DFT results

crystal	symmetry	system	theory	remark	result
MgLi2SiSe4	I-42m	-	PBEsol	-	electron effective mass 0.23 m_0
Sr2LaCu4O8	Cmmm, orthorhombic	-	r²SCAN	-	maximum spin moment within an atomic sphere 0.48 μB
MgCo3MnO8	C2, monoclinic	T = 600 K	r2SCAN+U	-	lattice component of thermal conductivity (κl) 10 W/(m K); isotopically pure lattice thermal conductivity 10 W/(m K); phonon thermal conductivity κph in grains of size 100 nm 8.1 W/(m K); lattice thermal diffusivity (D_lat) 2.8 mm²/s; CV 3.66 MJ/(m³ K); heat-capacity-weighted relative anharmonic linewidth (% of phonon frequency) 1.8
Cr2B	C2/m, monoclinic	-	r²SCAN	-	free-carrier plasma frequency 3.68 eV; Fermi velocity vF (rms) 2.75 ×10⁵ m/s; λ × ρ0 10.7 ×10⁻¹⁶ Ω m²; smallest principal plasma frequency 3.13 eV; maximum plasma frequency 4.17 eV; ρ0λ along the best axis 8.22 ×10⁻¹⁶ Ω m²
AgNi4O8	I4/m, tetragonal	neutral missing oxygen atom (V_O)	r²SCAN	-	change in net spin moment caused by a single vacancy 1.92 μB
RbGaTe2(110)	I-42d, tetragonal	-	HSE06, as a correction to r2SCAN+rVV10	-	surface HSE06 ionisation potential (IP) 4.92 eV; HSE06 electron affinity of the most stable surface 2.81 eV
MgGaAlTe4	I-4, tetragonal	-	r2SCAN + spin-orbit coupling	-	ΔSO 0.81 eV; valence-band spin splitting 0.00 meV; coefficient α of the SOC-induced valence-band spin splitting 0.07 eV Å; spin splitting of the conduction band 0.00 meV; spin-splitting parameter α of the conduction band 0.08 eV Å
amorphous La2O3	-	Sr on La's site, mean over sites	HSE06	this method missed its lab check; a learned potential made the glass	vertical defect level above Ev, charge state 0 to -1 2.46 eV; vertical charge transition level below the CBM, charge 0 to -1 2.31 eV
TiMnCo2Ir2Al2	P-4m2	-	r²SCAN	metallic, and in good metals electrons carry most of the heat	Pugh ratio (K/G) 1.93; longitudinal acoustic velocity 5.78 km/s; shear wave velocity 3.20 km/s; mean sound speed 3.56 km/s; θ_Debye 450 K; minimum phonon thermal conductivity 1.2 W/(m K)
Y5Rh2Te	I4/mcm	-	r²SCAN	-	free-carrier plasma frequency 1.94 eV; Fermi velocity vF (rms) 1.98 ×10⁵ m/s; λ × ρ0 29.1 ×10⁻¹⁶ Ω m²; smallest principal plasma frequency 1.80 eV; maximum plasma frequency 2.21 eV; ρ0λ along the best axis 23.4 ×10⁻¹⁶ Ω m²
SrBi2Nb2O9	Cmc21, orthorhombic	self-trapped hole (STH)	r²SCAN	-	self-trapping energy 0.55 eV; height of the level above the top of the valence band 1.68 eV; distortion energy E_dist 1.13 eV; hopping barrier 0.39 eV
Cs3TiCl6	C2/c	(100) surface, ending in half a plane of TiCl2 over Cl	r2SCAN+U+rVV10	-	surface energy σ 0.44 J/m^2
CsPtWO6	Imma, orthorhombic	-	r²SCAN	-	O 2p orbital occupancy per atom 4.8; DOS-weighted average of E − EF over occupied O 2p states -3.13 eV
amorphous SiZrO4 on a 4H-SiC substrate	-	-	r2SCAN with hybrid band edges	a learned potential made the glass	Ev(semiconductor) - Ev(insulator) 2.90 eV
Y3Cu4Si4	Immm, orthorhombic	-	r²SCAN	-	electrical resistivity at 300 K 20.0 μΩ-cm
delafossite CuAlO2	R-3m, rhombohedral	missing aluminum atom (V_Al), at the chemical potential limit most favorable to the defect	r2SCAN with HSE06 band edges	further charges may be stable	ΔEf(q = -1) with the Fermi energy at the VBM 5.44 eV; ΔEf(q = -2) with the Fermi energy at the VBM 5.99 eV; ΔEf(q = -3) with the Fermi energy at the VBM 6.91 eV
Ni2AuSe3	P-3m1, trigonal	-	r²SCAN	-	width of the hyperbolic region 0.00 eV; ⟨ε2^inter⟩ (800–2500 nm) 30
Sc6AlSn	P4/mmm, tetragonal	-	SCAN+rVV10	-	DOS within ~0.4 eV of EF 1.422 states/eV per atom
BaPdAgIn	R3m, rhombohedral	-	r²SCAN	-	free-carrier plasma frequency 4.94 eV; Fermi velocity vF (rms) 7.08 ×10⁵ m/s; λ × ρ0 15.8 ×10⁻¹⁶ Ω m²; smallest principal plasma frequency 2.44 eV; maximum plasma frequency 5.79 eV; ρ0λ along the best axis 12.1 ×10⁻¹⁶ Ω m²
Hf3ZrS7Se	P3m1, trigonal	-	LDA	-	direction-averaged hole mass mh (harmonic mean) 0.269 m_0
Hg3Te2Cl2	I213, cubic	-	r2SCAN+rVV10	-	Hg 5d orbital occupancy per atom 9.9; occupied Hg 5d band center relative to the valence band maximum -5.70 eV; Te 5s orbital occupancy per atom 1.9; occupied Te 5s band center relative to the valence band maximum -10.44 eV; Te 5p orbital occupancy per atom 4.5; occupied Te 5p band center relative to the valence band maximum -1.71 eV
BaSr3Co4O12	P1	-	r2SCAN+U	-	average net Bader charge per Ba atom 1.63 e; average net Bader charge per Sr atom 1.67 e; average net Bader charge per Co atom 1.61 e; average net Bader charge per O atom -1.09 e
ZnGaHfN3	Cc, monoclinic	partner: Ag(001)	r2SCAN+rVV10	-	work of adhesion to Ag(001) (r2SCAN+rVV10) 1.59 J/m^2; wetting ratio with the silver (001) surface calculated using r2SCAN with the rVV10 van der Waals correction 0.62; r2SCAN+rVV10 interfacial energy with Ag(001) 1.58 J/m^2
SrHg2InBi	C2/m, monoclinic	+2% (010) biaxial strain	r²SCAN	-	average volume per atom 29.9 A^3/atom
Cm3TaO7	Ama2, orthorhombic	-	r²SCAN	-	computed band-gap energy 3.02 eV
Mo in contact with Ge(110)	-	-	r²SCAN	-	interfacial energy σ 1.27 J/m^2
Ba6ZrS8	Fm-3m, cubic	-	PET-OMAD-S+D3(BJ) (machine-learned potential)	-	longitudinal wave speed cL in a polycrystal 4.402 km/s; S-wave velocity of the polycrystalline material 2.449 km/s; Debye temperature from elastic wave velocities 258.8 K
Tb4TeS3	P63/mmc	(10-12) surface	r2SCAN+rVV10	-	surface energy σ 1.11 J/m^2
MgZnAl2	I4/mmm, tetragonal	-	r²SCAN	-	imaginary part of the dielectric constant due to interband transitions at 3 eV 7.1; imaginary part of the dielectric constant due to interband transitions at 5 eV 1.2
Sr2ScPt7P3	I-4m2, tetragonal	-	r²SCAN	-	average volume per atom 17.7 A^3/atom
RbAlPH	P63mc, hexagonal	substitutional arsenic impurity at the phosphorus site (As_P), site fraction 1/18	DD-RSH-CAM	-	computed maximum gap around the Fermi energy 3.519 eV; computed electronic gap between occupied and empty levels 3.519 eV
Gd2YMg3Pd2Au	Amm2, orthorhombic	-	r²SCAN	-	average volume per atom 22.2 A^3/atom